Formula, Space group, Method, Result
YIrSbO, P4/nmm, r2SCAN meta-GGA, ε_2 at 0.5 eV excluding the intraband (Drude) term 0.26; ε_2 at 0.75 eV excluding the intraband (Drude) term 1.2; ε_2 at 1 eV excluding the intraband (Drude) term 7.4; ε_2 at 1.25 eV excluding the intraband (Drude) term 8.4; ε_2 at 1.5 eV excluding the intraband (Drude) term 5.7; ε_2 at 2 eV excluding the intraband (Drude) term 11
Hf2Zr2C3, C2/m, r2SCAN meta-GGA, ε_2 at 3 eV excluding the intraband (Drude) term 13; ε_2 at 5 eV excluding the intraband (Drude) term 8.4
ZrInTe2, R3m, r²SCAN+rVV10, ε_2 at 0.5 eV excluding the intraband (Drude) term 7.6; ε_2 at 0.75 eV excluding the intraband (Drude) term 15; ε_2 at 1 eV excluding the intraband (Drude) term 26; ε_2 at 1.25 eV excluding the intraband (Drude) term 18; ε_2 at 1.5 eV excluding the intraband (Drude) term 17; ε_2 at 2 eV excluding the intraband (Drude) term 7.9
In5PdMg2, Cmcm, r2SCAN meta-GGA, ε_2 at 0.5 eV excluding the intraband (Drude) term 102; ε_2 at 0.75 eV excluding the intraband (Drude) term 111; ε_2 at 1 eV excluding the intraband (Drude) term 95; ε_2 at 1.25 eV excluding the intraband (Drude) term 74; ε_2 at 1.5 eV excluding the intraband (Drude) term 45; ε_2 at 2 eV excluding the intraband (Drude) term 21
Nb6FeGa2, P-62m, r2SCAN meta-GGA, ε_2 at 0.5 eV excluding the intraband (Drude) term 68; ε_2 at 0.75 eV excluding the intraband (Drude) term 68; ε_2 at 1 eV excluding the intraband (Drude) term 41; ε_2 at 1.25 eV excluding the intraband (Drude) term 35; ε_2 at 1.5 eV excluding the intraband (Drude) term 35; ε_2 at 2 eV excluding the intraband (Drude) term 25
Nb6Ru5Cu, Immm, r2SCAN meta-GGA, ε_2 at 3 eV excluding the intraband (Drude) term 25; ε_2 at 5 eV excluding the intraband (Drude) term 15
La3CaAs4, Pm-3m, r²SCAN+rVV10, ε_2 at 0.5 eV excluding the intraband (Drude) term 16; ε_2 at 0.75 eV excluding the intraband (Drude) term 7.1; ε_2 at 1 eV excluding the intraband (Drude) term 6.4; ε_2 at 1.25 eV excluding the intraband (Drude) term 7.2; ε_2 at 1.5 eV excluding the intraband (Drude) term 7.0; ε_2 at 2 eV excluding the intraband (Drude) term 5.2
AuPdCaSr, F-43m, r2SCAN meta-GGA, ε_2 at 3 eV excluding the intraband (Drude) term 6.4; ε_2 at 5 eV excluding the intraband (Drude) term 4.9
Pd4InSn, C2/m, r2SCAN meta-GGA, ε_2 at 3 eV excluding the intraband (Drude) term 6.5; ε_2 at 5 eV excluding the intraband (Drude) term 6.5
Pt4AlSi3, Pm, r2SCAN meta-GGA, ε_2 at 0.5 eV excluding the intraband (Drude) term 21; ε_2 at 0.75 eV excluding the intraband (Drude) term 8.3; ε_2 at 1 eV excluding the intraband (Drude) term 5.6; ε_2 at 1.25 eV excluding the intraband (Drude) term 8.0; ε_2 at 1.5 eV excluding the intraband (Drude) term 10; ε_2 at 2 eV excluding the intraband (Drude) term 15
AlMg4Ba, Pmma, r2SCAN meta-GGA, ε_2 at 3 eV excluding the intraband (Drude) term 8.3; ε_2 at 5 eV excluding the intraband (Drude) term 1.9
Y4SbSe3, I4/mmm, r²SCAN+rVV10, ε_2 at 3 eV excluding the intraband (Drude) term 4.1; ε_2 at 5 eV excluding the intraband (Drude) term 7.2
LaGaBi2, P6/mmm, r²SCAN+rVV10, ε_2 at 3 eV excluding the intraband (Drude) term 18; ε_2 at 5 eV excluding the intraband (Drude) term 8.5
Zn8Ni3Ca3, Immm, r2SCAN meta-GGA, ε_2 at 3 eV excluding the intraband (Drude) term 9.0; ε_2 at 5 eV excluding the intraband (Drude) term 3.6
MgZrTi, P4/nmm, r2SCAN meta-GGA, ε_2 at 3 eV excluding the intraband (Drude) term 14; ε_2 at 5 eV excluding the intraband (Drude) term 4.2
Mg5Pt6Zn, Immm, r2SCAN meta-GGA, ε_2 at 3 eV excluding the intraband (Drude) term 8.6; ε_2 at 5 eV excluding the intraband (Drude) term 5.2
CuRhGe, P4/nmm, r2SCAN meta-GGA, ε_2 at 0.5 eV excluding the intraband (Drude) term 15; ε_2 at 0.75 eV excluding the intraband (Drude) term 22; ε_2 at 1 eV excluding the intraband (Drude) term 22; ε_2 at 1.25 eV excluding the intraband (Drude) term 24; ε_2 at 1.5 eV excluding the intraband (Drude) term 26; ε_2 at 2 eV excluding the intraband (Drude) term 28
In4La5Ge, P4/mmm, r2SCAN meta-GGA, ε_2 at 0.5 eV excluding the intraband (Drude) term 39; ε_2 at 0.75 eV excluding the intraband (Drude) term 40; ε_2 at 1 eV excluding the intraband (Drude) term 48; ε_2 at 1.25 eV excluding the intraband (Drude) term 37; ε_2 at 1.5 eV excluding the intraband (Drude) term 30; ε_2 at 2 eV excluding the intraband (Drude) term 23
Ti3W, Cmcm, r2SCAN meta-GGA, ε_2 at 0.5 eV excluding the intraband (Drude) term 145; ε_2 at 0.75 eV excluding the intraband (Drude) term 67; ε_2 at 1 eV excluding the intraband (Drude) term 51; ε_2 at 1.25 eV excluding the intraband (Drude) term 33; ε_2 at 1.5 eV excluding the intraband (Drude) term 21; ε_2 at 2 eV excluding the intraband (Drude) term 15
PbAu2Y2, P4_2/mnm, r2SCAN meta-GGA, ε_2 at 3 eV excluding the intraband (Drude) term 11; ε_2 at 5 eV excluding the intraband (Drude) term 5.4
In12Ag6Ba, R-3m, r2SCAN meta-GGA, ε_2 at 3 eV excluding the intraband (Drude) term 6.9; ε_2 at 5 eV excluding the intraband (Drude) term 1.8
La2Pd2Ga, P4/mbm, r2SCAN meta-GGA, ε_2 at 0.5 eV excluding the intraband (Drude) term 72; ε_2 at 0.75 eV excluding the intraband (Drude) term 57; ε_2 at 1 eV excluding the intraband (Drude) term 30; ε_2 at 1.25 eV excluding the intraband (Drude) term 25; ε_2 at 1.5 eV excluding the intraband (Drude) term 20; ε_2 at 2 eV excluding the intraband (Drude) term 14
GaInZn2Sc4, R-3m, r2SCAN meta-GGA, ε_2 at 3 eV excluding the intraband (Drude) term 13; ε_2 at 5 eV excluding the intraband (Drude) term 7.8
Au2CuSr, R-3m, r2SCAN meta-GGA, ε_2 at 3 eV excluding the intraband (Drude) term 7.7; ε_2 at 5 eV excluding the intraband (Drude) term 4.2
Zn6Ni5, Immm, r2SCAN meta-GGA, ε_2 at 0.5 eV excluding the intraband (Drude) term 72; ε_2 at 0.75 eV excluding the intraband (Drude) term 41; ε_2 at 1 eV excluding the intraband (Drude) term 33; ε_2 at 1.25 eV excluding the intraband (Drude) term 32; ε_2 at 1.5 eV excluding the intraband (Drude) term 20; ε_2 at 2 eV excluding the intraband (Drude) term 12
Hf4N3S, P63/mmc, r2SCAN meta-GGA, ε_2 at 3 eV excluding the intraband (Drude) term 4.2; ε_2 at 5 eV excluding the intraband (Drude) term 5.1
In5Te, Cm, r2SCAN meta-GGA, ε_2 at 3 eV excluding the intraband (Drude) term 9.8; ε_2 at 5 eV excluding the intraband (Drude) term 3.1
Ga2Li3, R-3m, r2SCAN meta-GGA, ε_2 at 0.5 eV excluding the intraband (Drude) term 12; ε_2 at 0.75 eV excluding the intraband (Drude) term 4.3; ε_2 at 1 eV excluding the intraband (Drude) term 2.3; ε_2 at 1.25 eV excluding the intraband (Drude) term 1.7; ε_2 at 1.5 eV excluding the intraband (Drude) term 2.5; ε_2 at 2 eV excluding the intraband (Drude) term 17
NiScB4, Pbam, r2SCAN meta-GGA, ε_2 at 3 eV excluding the intraband (Drude) term 12; ε_2 at 5 eV excluding the intraband (Drude) term 7.8
Pd2Ca3P3, Cmcm, r2SCAN meta-GGA, ε_2 at 0.5 eV excluding the intraband (Drude) term 10; ε_2 at 0.75 eV excluding the intraband (Drude) term 3.5; ε_2 at 1 eV excluding the intraband (Drude) term 3.2; ε_2 at 1.25 eV excluding the intraband (Drude) term 5.1; ε_2 at 1.5 eV excluding the intraband (Drude) term 9.4; ε_2 at 2 eV excluding the intraband (Drude) term 8.7
Cu2Ge2AsP3, C2, r2SCAN meta-GGA, ε_2 at 3 eV excluding the intraband (Drude) term 8.4; ε_2 at 5 eV excluding the intraband (Drude) term 12
Al2Cu4HfSr, P-6m2, r2SCAN meta-GGA, ε_2 at 3 eV excluding the intraband (Drude) term 8.8; ε_2 at 5 eV excluding the intraband (Drude) term 8.0